Formula	Space group	System	Theory	Remark	Result
La₂(C₄O₄)(SO₄)₂·4H₂O	#14	-	r2SCAN+rVV10	-	shear modulus G 18.5 GPa; E 49.3 GPa; negative ratio of transverse to axial strain 0.33; crystal density 3.22 g/cc; bulk modulus −V(∂P/∂V) 42.7 GPa; universal anisotropy index A^U 1.7
Au₂SbP₂	#12	-	r²SCAN	-	elastic tensor component C46 3.7 GPa
NaLi2CuH4	I-42m	-	r2SCAN shifted to the HSE06 gap	-	ordinary refractive index at 589 nm 2.05; nc(589 nm) 2.11
Ir₂AsO₆	#12	-	GGA-PBEsol	-	calculated bandgap energy 0.00 eV
Cs₂BeF₄	#14	vacant F site (Va_F), 4e (0.03, 0.66, 0.42)	HSE	-	(0/+) donor level above the valence band 7.11 eV; (0/+) donor level below the conduction band 1.41 eV; (−/0) acceptor level above the valence band 8.30 eV; (−/0) acceptor level below the conduction band 0.22 eV
Li4PtSiO6	C2	-	r²SCAN	-	Pt 5d electron count per atom (filled states) 7.7; centroid of the occupied Pt 5d PDOS (E_VBM = 0) -3.58 eV; Si 3p electron count per atom (filled states) 0.8; centroid of the occupied Si 3p PDOS (E_VBM = 0) -5.49 eV; O 2p electron count per atom (filled states) 5.1; centroid of the occupied O 2p PDOS (E_VBM = 0) -3.45 eV
Ca₃LaAl₈	#156	-	r²SCAN	-	unscreened free-carrier plasma energy ħω_p 3.78 eV; lowest plasmon energy 13.15 eV; localized surface plasmon resonance quality factor −ε1/ε2 at 633 nm 0.24; solar absorptance of an opaque sample 34 %; visible light transmittance of a 10 nm film 21 %; spectral width of the indefinite-permittivity range 0.00 eV
CaFe2O4-type BaLa₂O₄	-	K-on-Ba substitution (K_Ba), in the growth regime where the defect forms most readily	r2SCAN with HSE06 band edges	further charges may be stable	formation energy at the VBM for charge state -1 1.80 eV